Calculated properties

Ta2Ge in I4/mcm / r²SCAN / conventional cell volume 200.6 Å³ / number of formula units Z 4 / volume per atom 16.72 Å³
Pb4SSe2Te in C2/m / PET-MAD-S 1.6 (machine-learned potential) / conventional cell volume 482.7 Å³ / number of atoms in the cell 16 / volume per atom 30.17 Å³
CO2-III in Cmce / LDA / conventional cell volume (Z = 4) 148.3 Å³
NiAs-type nickel(II) telluride / PET-OMat-S (machine-learned potential) / conventional cell volume 73.65 Å³ / number of atoms in the cell 4
Hg4Au in I4/mmm / HSE12s / conventional cell volume 227.8 Å³ / number of atoms in the cell 10
MgCu4Zn3 in P4/mmm / r²SCAN / conventional cell volume 104.1 Å³ / number of formula units Z 1 / volume per atom 13.01 Å³
Al2NiRu in I4/mmm / vdW-DF-cx / conventional cell volume (Z = 4) 201.0 Å³
B2 RuSc in Pm-3m / PBEsol / conventional cell volume (Z = 1) 31.80 Å³